r²SCAN shifted to the HSE06 gap + SOC run on monoclinic BaBiAlSe4 (P21/m, no. 11) finished: calculated absorption onset energy minus bandgap = 0.10 eV, direct absorption edge (α = 10 μm⁻¹) = 2.05 eV, linear absorption coefficient (direct transitions, 589 nm) = 11 per μm, ideal solar cell efficiency for a 0.5 μm thick absorber with direct absorption only = 25.2 %
r²SCAN+rVV10 run on orthorhombic Ba2LaInSe5 (Cmc21, no. 36) (remark: without LO-TO splitting) finished: highest phonon wavenumber at q = 0 (without LO–TO splitting) = 244 1/cm
DFT-r2SCAN run on PtAu2Zn6 (Fmmm) finished: reflection dip wavelength λ_dip = 430 nm, dip reflectivity R_dip = 52 %
DFT-r2SCAN run on CsCuGaF6 (Imma) finished: E_hull = 0.0 meV per atom, cohesive energy (E_coh) = 4.06 eV/atom, crystal density = 4.63 g/cm3
DFT-r2SCAN run on tetragonal Sr2CoGaN (P4/mmm, no. 123) finished: reflection dip wavelength λ_dip = 610 nm, dip reflectivity R_dip = 35 %
r²SCAN+rVV10 run on tetragonal CoMnTe2 (P-4m2, no. 115) finished: worst-axis ρ0λ = 375 ×10⁻¹⁶ Ω m²
DFT-r2SCAN run on hexagonal RbMg(CO3)F (P-62m, no. 189) finished: position of the strongest Raman peak = 141 1/cm, strongest Raman peak area as % of total spectral area = 32, scattering efficiency of the most intense Raman band = 23 ×10⁻⁹ per cm per sr, differential Raman cross section per unit volume summed over all lines = 71 ×10⁻⁹ per cm per sr, average ion-clamped dielectric constant = 2.34
DFT-PBEsol run on orthorhombic BaMnN3 (Cmcm, no. 63) finished: heat of formation = -0.72 eV/atom